DFT results

We ran DFT (LDA) on CaIn2B2O7 (R32) (at 2 GPa) and found that its mean electronic relative permittivity is 2.910, its long-wavelength refractive index (mean over directions) is 1.706 and its birefringence (extraordinary less ordinary index) is -0.028.

We ran PBEsol+U on monoclinic O6 Sr1 V2 (C2/m) and found that its mean electronic relative permittivity is 4.843 and its long-wavelength refractive index (mean over directions) is 2.201.

When rhombohedral F2 H1 K1 (R-3m) is calculated with DFT (r2SCAN), the mean electronic relative permittivity is 1.669, the long-wavelength refractive index (mean over directions) is 1.292 and the birefringence (extraordinary less ordinary index) is 0.044. Experiment gives F2 H1 K1 (I4/mcm) a refractive index of 1.354 (single crystal, at 589 nm, in the basal plane).

We ran DFT-PBEsol on Cd3ZnSe4 (P-4m2) (remark: doubtful: two programs disagree under PBEsol) and found that its mean electronic relative permittivity is 9.062 and its long-wavelength refractive index (mean over directions) is 3.010.

When RbLi2BiBr5Cl (P1) is calculated with DFT-PBEsol, the mean electronic relative permittivity is 3.303 and the long-wavelength refractive index (mean over directions) is 1.817.

We ran DFT-PBEsol on BaCd2S3 (Immm) (on the lattice of BaSr2S3) (remark: doubtful) and found that its mean electronic relative permittivity is 8.376 and its long-wavelength refractive index (mean over directions) is 2.894.

When tetragonal Cl5 Cs2 Ge1 I1 (I4mm) (+1.5% (110) biaxial strain) is calculated with DFT-PBEsol (remark: doubtful), the mean electronic relative permittivity is 3.354 and the long-wavelength refractive index (mean over directions) is 1.831.

When tetragonal Ag1 Al1 Ga1 Li1 S4 (I-4) is calculated with DFT-PBEsol, the mean electronic relative permittivity is 5.633, the long-wavelength refractive index (mean over directions) is 2.373 and the birefringence (extraordinary less ordinary index) is 0.030.

We ran DFT-PBEsol on orthorhombic Br1 H1 In1 (Immm) and found that its mean electronic relative permittivity is 5.457 and its long-wavelength refractive index (mean over directions) is 2.336.

When orthorhombic Mo1 N6 W2 (C222) (pressure: 0.5 GPa) is calculated with DFT-PBEsol (remark: doubtful), the mean electronic relative permittivity is 11.92 and the long-wavelength refractive index (mean over directions) is 3.452.

We ran DFT-PBEsol on monoclinic O9 Sc2 Y4 (P21/c) and found that its mean electronic relative permittivity is 4.239 and its long-wavelength refractive index (mean over directions) is 2.059.

When monoclinic Mg2 O3 Zn1 (Cc) (+1.2% (001) biaxial strain) is calculated with r2SCAN+D4, the mean electronic relative permittivity is 3.226 and the long-wavelength refractive index (mean over directions) is 1.796.